{"formula": "Cu2SiTe3", "sg": "Imm2", "xc": "HSE06", "enthalpy of formation [eV/atom]": -0.19}
{"formula": "CoPtPdNi", "sg": "I-4m2", "xc": "PBEsol", "enthalpy of formation [eV/atom]": -0.02}
{"formula": "Mn2FeCo4Ni5", "sg": "Pmm2", "xc": "MACE-MPA-0 (machine-learned potential)", "enthalpy of formation [eV/atom]": -0.04}
{"formula": "TlPbCuSiO4", "sg": "P-1", "xc": "r2SCAN+U", "enthalpy of formation [eV/atom]": -1.77}
{"formula": "SrLiCu2", "sg": "R-3m", "xc": "MACE-MPA-0 (machine-learned potential)", "enthalpy of formation [eV/atom]": -0.05}
{"formula": "CaTaNO2", "sg": "P4mm", "xc": "SCAN", "enthalpy of formation [eV/atom]": -2.61}
{"formula": "PbPt(SO4)2", "sg": "C2/m", "xc": "r2SCAN", "enthalpy of formation [eV/atom]": -1.26}
{"formula": "Sr2Cu3As4", "sg": "P-4m2", "xc": "r2SCAN", "enthalpy of formation [eV/atom]": -0.65}
{"formula": "Ge4Te5", "sg": "P-3m1", "xc": "r2SCAN+rVV10", "enthalpy of formation [eV/atom]": -0.03}
{"formula": "Ba2GaTaO6", "sg": "Fm-3m", "xc": "HSE06", "enthalpy of formation [eV/atom]": -2.83}
{"formula": "Mg2Co12B7", "sg": "Pm", "xc": "r2SCAN", "enthalpy of formation [eV/atom]": -0.09}
{"formula": "NiV2O6", "sg": "C2/m", "xc": "r2SCAN+U+rVV10", "enthalpy of formation [eV/atom]": -2.08}
{"formula": "DyAs", "sg": "Fm-3m", "xc": "revPBE", "enthalpy of formation [eV/atom]": -1.50, "experimental value": "formation enthalpy = -78.1 kcal/mol (NaCl structure)"}
{"formula": "LiPb2BiSe4", "sg": "P2/m", "xc": "r2SCAN+rVV10", "enthalpy of formation [eV/atom]": -0.72}
{"formula": "Rh3Ge", "sg": "I4/mcm", "xc": "r2SCAN", "enthalpy of formation [eV/atom]": -0.31}
{"formula": "Zn4STe3", "sg": "I-42m", "xc": "PBEsol", "enthalpy of formation [eV/atom]": -0.48}